Calculated properties

| Compound | Space group | Functional | Result |
|---|---|---|---|
| Mo₂BC₂ | No. 44 | DFT-PBEsol | electronic DOS in a window of about ±0.4 eV centered on the Fermi energy 0.480 states/eV per atom |
| CoAl₆Ge₂ | No. 189 | DFT-r2SCAN | Ge quadrupolar coupling constant CQ (absolute value) 16.0 MHz; highest pure quadrupole resonance frequency of germanium 2.67 MHz |